hybrid DFT (HSE06) predicts that Nd2MgSnO6 [P21/c, #14] (remark: 4f levels left out) has a computed least direct gap of 5.95 eV, a computed band gap with spin-orbit coupling of 5.85 eV and a computed least direct gap with spin-orbit coupling of 5.93 eV.
DFT (r2SCAN) predicts that YIn(AsO4)2 [I-4m2] (at 300 K) has a cubic forces at classical thermal displacements percent of harmonic of 14, a four phonon percent of heat carrying phonons scattering of 8 and a tunnelling percent of conductivity of 7.